Within r2SCAN+rVV10, LaYSe3 (Pnma) (at 600 K) is found to have a κL of 1.2 W/m·K, a lattice thermal conductivity without isotope scattering of 1.2 W/m·K, a lattice thermal conductivity including grain-boundary scattering (100 nm grains) of 1.1 W/m·K, a thermal diffusivity of the lattice of 0.79 mm²/s, a constant-volume volumetric heat capacity ρc_v of 1.57 MJ/(m³ K) and an anharmonic phonon linewidth as a percentage of phonon frequency (weighted by heat capacity) of 3.3.

Within r2SCAN, La2Co3PtAs4 (#115) is found to have a modulus of rigidity of 66.5 GPa, a tensile modulus of 170 GPa, a Poisson's ratio of 0.28, a density of 9.05 g/cm^3, a bulk modulus under hydrostatic loading of 127 GPa and an AU of 0.18.

SrBiMn2O6 (#107) was studied in r2SCAN, where its largest atomic magnetic moment equals 2.95 μ_B, its μ_0M_s equals 0.70 T, its magnitude of the spin polarization at the Fermi level equals 100 % and its FM stabilisation energy against the most favourable competing order equals 38 meV per magnetic atom.

Within r2SCAN, Rh5In4Ga (#123) is found to have an average Bader volume per Rh atom of 17.6 Å^3, an average Bader volume per In atom of 14.8 Å^3 and an average Bader volume per Ga atom of 11.3 Å^3.

Ca4Ta2O9 (#165) was studied in HSE06, where its calculated E_gap equals 6.28 eV.

Hf3Co4Zn (#166) was studied in r2SCAN, where its unscreened Drude ħω_p equals 3.60 eV, its first (lowest) plasmon energy equals 15.00 eV, its percentage of solar radiation absorbed by an opaque slab equals 49 %, its daylight transmission at 10 nm thickness equals 23 %, its width of the hyperbolic frequency range equals 0.00 eV and its mean imaginary dielectric constant ε₂ due to interband transitions at wavelengths of 800 to 2500 nm equals 21.

TaCo2B2 (#11) was studied in r2SCAN, where its ε2^inter(0.5 eV) equals 55, its ε2^inter(0.75 eV) equals 32, its ε2^inter(1 eV) equals 27, its ε2^inter(1.25 eV) equals 35, its ε2^inter(1.5 eV) equals 41 and its ε2^inter(2 eV) equals 25.

Within r2SCAN, the (001) surface of CuTi2O2(PO4)2 (P21/c) (ending in Ti over O) is found to have a Δz of surface Ti (positive away from the slab center) of -0.23 Å.

Within r2SCAN+rVV10, BaAsF (#12) is found to have an optical reflectivity R at 450 nm of 38 %, an optical reflectivity R at 550 nm of 36 %, an optical reflectivity R at 633 nm of 33 % and an optical reflectivity R at 650 nm of 34 %.

CrMnP2 (#26) was studied in r2SCAN, where its EFG Vzz (Cr) equals -2.11 ×10²¹ V/m², its ηQ(Cr) equals 0.72, its absolute value of eQV_zz/h at the chromium nucleus equals 7.64 MHz, its highest nuclear quadrupole resonance frequency of chromium equals 4.14 MHz, its EFG Vzz (Mn) equals -3.10 ×10²¹ V/m² and its ηQ(Mn) equals 0.75.

Within HSE06, CaMg2Al2Se6 (#1) is found to have a calculated E_gap of 2.88 eV.

NaOsH2Br8 (C2/m) was studied in r2SCAN+rVV10, where its average Bader volume per Na atom equals 9.5 Å^3, its average Bader volume per Os atom equals 14.8 Å^3, its average Bader volume per H atom equals 4.9 Å^3 and its average Bader volume per Br atom equals 35.6 Å^3.

Cs2NaInF6 (#225) was studied in r2SCAN, where its elastic constant C11 equals 66.3 GPa, its elastic constant C12 equals 27.8 GPa and its elastic constant C44 equals 23.9 GPa.

Within r2SCAN+U+rVV10, Rb2GaTiCl6 (#12) is found to have a hole mass along the b-axis of 14 mₑ and a hole effective mass along the a axis of 18 mₑ.

Within r2SCAN with HSE06 band edges, interstitial Mg in BaMgO2 (P4/nmm) (in the growth that favours it most) (remark: further charges may be stable) is found to have a formation energy ΔEf with the Fermi level at the center of the bandgap of 0.21 eV.

FeCoGa (#164) was studied in r2SCAN, where its compression modulus equals 156 GPa.